{"compound": "HgWS2", "space_group": "P-6m2", "system": "compare: mixture", "method": "LDA against the same mixture relaxed again", "LDA decomposition energy (compound minus competing-phase mixture) [meV atom⁻¹]": 27}